Computed values

* Ca2InAlSe5 (Cmc21): r²SCAN+rVV10 shifted to the HSE06 gap RI (long-wavelength limit) 2.60, optical dielectric constant 6.76, refractive index at 589 nm 2.86, static electronic birefringence 0.040, optical birefringence at 589 nm 0.082, direct absorption edge (α = 1 μm⁻¹) 2.35 eV
* tetragonal InPS4 (I-4): r2SCAN meta-GGA mean polar LO phonon energy 29 meV
* stannite Cu2CdSiTe4 (I-42m), Cu vacancy (V_{Cu}), in the growth regime where the defect forms most readily: r²SCAN+rVV10 with HSE06 band edges defect formation energy at the valence band maximum (q = 0) 0.48 eV, defect formation energy at the valence band maximum (q = -1) 0.52 eV
* orthorhombic Mg3NiRh2 (Cmmm): r2SCAN meta-GGA bulk resistivity times mean free path along the axis where the product is largest 14.0 ×10⁻¹⁶ Ω m²
* dolomite-type SrSn(BO3)2 (R-3): r2SCAN meta-GGA distance to the convex hull 0.0 meV atom⁻¹, E_coh per atom 6.07 eV/atom, mass per unit volume 4.51 g cm⁻³, formation energy E_f calculated with spin–orbit coupling (SOC) -2.621 eV/atom
* monoclinic SrIn2I4 (C2/m): HSE06 hybrid DFT calculated minimum direct band gap 2.98 eV, calculated E_gap with SO coupling 2.72 eV, calculated lowest direct bandgap including spin-orbit interaction 2.91 eV
* hexagonal Ti6Bi2As (P-62m): r2SCAN meta-GGA bulk modulus B0 114 GPa
* monoclinic Ge2P2S6 (Pc): r²SCAN+rVV10 with HSE06 band edges EC − EF at the n-type dopability limit 1.37 eV